Calculated properties

silver chromium fluoride (Ag<sub>2</sub>CrF<sub>8</sub>) [P-1] by r2SCAN => magnetic moment 0.00 μB/formula unit
NiFe [I41/amd] by PBEsol+SOC => magnetic moment 3.32 μB/formula unit
NaPS<sub>2</sub> [C2/c] by HSE06+D3 => magnetic moment 0.00 μB/formula unit
rubidium chromium manganese fluoride (Rb<sub>2</sub>CrMnF<sub>10</sub>) [Pmc2<sub>1</sub>] by r2SCAN => magnetic moment 0.00 μB/formula unit
iron rhodium silicide (FeRhSi<sub>2</sub>) [P4/mmm] by mBEEF (remark: another spin order may be lower) => magnetic moment 1.13 μB/formula unit
LiPtHg [F-43m] by r²SCAN+rVV10 => magnetic moment 0.00 μB/formula unit
chromium vanadium sulfide (Cr<sub>2</sub>V<sub>3</sub>S<sub>4</sub>) [Cm] by r2SCAN => magnetic moment 0.00 μB/formula unit
thallium neodymium telluride (TlNdTe<sub>2</sub>) [R-3m] by r²SCAN+rVV10 (remark: 4f moments left out) => magnetic moment 0.00 μB/formula unit
Re5Tc4Ge [Amm2] by r2SCAN => magnetic moment 0.00 μB/formula unit
intermetallic Dy<sub>4</sub>NiTl [F-43m] by r2SCAN (remark: 4f moments left out) => magnetic moment 0.00 μB/formula unit
platinum vanadium selenide (PtV<sub>2</sub>Se<sub>6</sub>) [C2/m] by r2SCAN (remark: other calculations of this phase find no net moment) => magnetic moment 2.28 μB/formula unit
Nb<sub>2</sub>O<sub>3</sub>F<sub>3</sub> [C2/c] by r2SCAN (remark: the magnetic order is undecided) => magnetic moment 0.81 μB/formula unit